Simulation summary

Within DFT-r2SCAN, the 155Gd Mössbauer spectrum of CsCl-type GdAl (Pm-3m) is found to have an isomer shift δ at the Gd site referred to a source embedded in SmPd3 of 0.36 mm/s, an eQV_zz(Gd) of -0.28 mm/s, a Gd-site Vzz of -0.64 ×10²¹ V/m² and an asymmetry parameter of the electric field gradient at Gd of 0.00.